- Nb₂Co₃Ru₃ [Pmmm]: r2SCAN d(log moment)/d(log volume) 2.66, modulus of hydrostatic compression 218 GPa
- La₃Rh₄Sn₄ [Immm]: r2SCAN Fermi-level DOS projected onto La 5d orbitals (per eV per La atom) 0.50, Fermi-level DOS projected onto La 4f orbitals (per eV per La atom) 0.060, Fermi-level DOS projected onto Rh 4d orbitals (per eV per Rh atom) 0.28, Fermi-level DOS projected onto Sn 5s orbitals (per eV per Sn atom) 0.030, Fermi-level DOS projected onto Sn 5p orbitals (per eV per Sn atom) 0.30
- Pd₂SnBi [Pmmn]: r2SCAN shear modulus 25.3 GPa, elastic modulus (E) 70.3 GPa, Poisson ratio (ν) 0.39, ρ_calc 10.5 g/cm^3, modulus of hydrostatic compression 106 GPa, universal anisotropy index (5G_V/G_R + K_V/K_R − 6) 1.8
- Ba₃Ag₄Al₇ [C2/m]: r2SCAN K_0 39 GPa